First-principles data

We ran r2SCAN+U on tetragonal Fe1 O2 Zn1 (space group #131) and found that its volume of the unit cell is 96.40 Å³ and its number of atoms in the cell is 8.
When FeNi (space group R-3m) is calculated with revTPSS, the volume of the unit cell (hexagonal axes, Z = 3) is 65.11 Å³ and the volume per atom is 10.85 Å³.
When Ba2Pd7 (space group R-3m) is calculated with r²SCAN, the volume of the unit cell (hexagonal axes, Z = 6) is 1083 Å³.
When orthorhombic Sc2 Zr1 (space group #63) is calculated with r²SCAN, the volume of the unit cell (12 atoms) is 290.4 Å³.
When orthorhombic Pd1 Pt1 Si2 (space group #31) is calculated with PET-MAD-S 1.6 (machine-learned potential), the volume of the unit cell (8 atoms) is 119.3 Å³.
We ran GGA-PBEsol on monoclinic Cd1 Hg1 Se3 Zn1 (space group #9) and found that its volume of the unit cell (24 atoms) is 630.1 Å³ and its volume per atom is 26.25 Å³.
We ran LDA on carobbiite (KF) and found that its volume of the unit cell is 137.4 Å³, its number of formula units Z is 4 and its volume per atom is 17.17 Å³.
When monoclinic Br5 Ca1 In1 Zn1 (space group #15) is calculated with r2SCAN+rVV10, the volume of the unit cell is 1045 Å³ and the number of formula units Z is 4.
We ran r²SCAN on hexagonal B4 Hf1 Mn1 (space group #191) and found that its volume of the unit cell (Z = 1) is 53.16 Å³.
We ran r²SCAN on orthorhombic ordered Sr₀.₅Ca₀.₅PdGa₂ (space group #38) and found that its volume of the unit cell (16 atoms) is 328.8 Å³.
We ran GGA-PBE on orthorhombic B1 Nb1 Ni1 (space group #63) and found that its volume of the unit cell (Z = 4) is 135.1 Å³.
We ran PBE+D3(BJ) on trigonal ordered Cd₀.₅Zn₀.₅S₀.₅Se₀.₅ (space group #156) and found that its volume of the unit cell is 189.5 Å³ and its number of atoms in the cell is 8.
We ran r²SCAN on trigonal Al19 B18 Y20 (space group #164) and found that its volume of the unit cell is 961.6 Å³ and its number of atoms in the cell is 57.
When trigonal Ba3 O9 Ta1 Ti2 (space group #164) is calculated with SevenNet-0 (machine-learned potential), the volume of the unit cell is 203.6 Å³ and the number of formula units Z is 1.
When Hf2WTc2Os (space group P4/mmm) is calculated with r²SCAN, the volume of the unit cell is 98.46 Å³ and the number of atoms in the cell is 6.
When monoclinic Hf2 Pt1 S2 Se4 (space group #8) is calculated with HSE06+D3, the volume of the unit cell (18 atoms) is 421.9 Å³.
We ran r²SCAN on Au3NbSe2S2 (space group Cmm2) and found that its volume of the unit cell is 428.2 Å³ and its number of atoms in the cell is 16.
We ran r²SCAN on tetragonal In2 N5 Sc2 Y1 (space group #139) and found that its volume of the unit cell is 253.5 Å³ and its number of atoms in the cell is 20.
When 3C-SiC (space group F-43m) is calculated with rVV10, the volume of the unit cell (Z = 4) is 85.27 Å³.
When orthorhombic Ni3 Ru1 Si8 (space group #65) is calculated with PET-OMat-S (machine-learned potential), the volume of the unit cell is 331.2 Å³ and the number of atoms in the cell is 24.
We ran PET-OMat-S (machine-learned potential) on monoclinic CoGe and found that its volume of the unit cell is 214.3 Å³ and its number of atoms in the cell is 16.
We ran r²SCAN on tetragonal Ca2 Li1 O4 Sc1 (space group #139) and found that its volume of the unit cell (Z = 2) is 195.4 Å³ and its volume per atom is 12.21 Å³.
We ran HISS on hexagonal Cl1 Li1 (space group #194) and found that its volume of the unit cell (Z = 2) is 77.80 Å³.
When orthorhombic Be1 Br1 Cl1 (space group #46) is calculated with PET-OMat-S+D3(BJ) (machine-learned potential), the volume of the unit cell (12 atoms) is 291.8 Å³ and the volume per atom is 24.32 Å³.
We ran r²SCAN on orthorhombic Ga1 W2 (space group #69) and found that its volume of the unit cell (Z = 4) is 185.2 Å³.
When tetragonal Mg5 O6 Zn1 (space group #123) is calculated with r²SCAN, the volume of the unit cell (Z = 1) is 112.4 Å³ and the volume per atom is 9.370 Å³.
We ran GGA-PBEsol on tetragonal Ag1 Ba4 In1 (space group #123) and found that its volume of the unit cell (Z = 1) is 255.5 Å³.
We ran MACE-MPA-0+D3(BJ) (machine-learned potential) on trigonal Mo1 Se4 W1 (space group #164) and found that its volume of the unit cell is 245.8 Å³, its number of formula units Z is 2 and its volume per atom is 20.48 Å³.
We ran r²SCAN on monoclinic K2 Li1 Nb1 O4 (space group #7) and found that its volume of the unit cell (16 atoms) is 268.6 Å³.
We ran PBE+D3(BJ) on monoclinic Bi1 S3 Sb1 (space group #11) and found that its volume of the unit cell (Z = 2) is 247.9 Å³.
When monoclinic Ba1 O5 Zr2 (space group #12) is calculated with rigid-ion Morse (force field), the volume of the unit cell is 736.7 Å³, the number of atoms in the cell is 48 and the volume per atom is 15.35 Å³.
When trigonal Al10 Ti1 W1 (space group #149) is calculated with GGA-PBEsol, the volume of the unit cell is 186.9 Å³, the number of formula units Z is 1 and the volume per atom is 15.58 Å³.